DFT results

Au3In with 4 of 18 Au atoms replaced by Co and 3 of 6 In atoms by Al / r2SCAN (remark: it fails the test of stability) / relative volume change upon formation from the pure elements -3.62 % / formation energy (E_form) -0.117 eV/atom / reaction energy for formation from competing phases 0.090 eV/atom
Cu6Sn5 with 1 of 12 Cu atoms replaced by Pd and 1 of 10 Sn atoms by Zn / r2SCAN / relative volume change upon formation from the pure elements -5.10 % / formation energy (E_form) -0.0862 eV/atom / reaction energy for formation from competing phases 0.013 eV/atom
Ni2Ga with In on 4 of 8 Ga sites / r2SCAN (remark: it fails the test of stability) / relative volume change upon formation from the pure elements -15.0 % / formation energy (E_form) -0.192 eV/atom / reaction energy for formation from competing phases 0.067 eV/atom
NiIn with 6 of 12 Ni atoms replaced by Ag and 4 of 12 In atoms by Zn / r2SCAN (remark: it fails the test of stability) / relative volume change upon formation from the pure elements 1.16 % / formation energy (E_form) -0.0620 eV/atom / reaction energy for formation from competing phases 0.1008 eV/atom
CuGa2 with Ag on 3 of 7 Cu sites and Al on 6 of 14 Ga sites / r2SCAN (remark: it fails the test of stability) / relative volume change upon formation from the pure elements -0.821 % / formation energy (E_form) -0.0278 eV/atom / reaction energy for formation from competing phases 0.068 eV/atom
Bi-doped Ni3Sn4 (Bi on 6/12 Sn sites) / r2SCAN (remark: it fails the test of stability) / relative volume change upon formation from the pure elements -15.54 % / formation energy (E_form) -0.0623 eV/atom / reaction energy for formation from competing phases 0.1276 eV/atom
Ni3In with Pb on 2 of 6 In sites / r2SCAN / relative volume change upon formation from the pure elements -13.30 % / formation energy (E_form) 0.0183 eV/atom / reaction energy for formation from competing phases 0.0926 eV/atom
Pd2Ga with 2 of 16 Pd atoms replaced by Ni and 2 of 8 Ga atoms by Zn / r2SCAN / relative volume change upon formation from the pure elements -9.37 % / formation energy (E_form) -0.5516 eV/atom / reaction energy for formation from competing phases 0.0396 eV/atom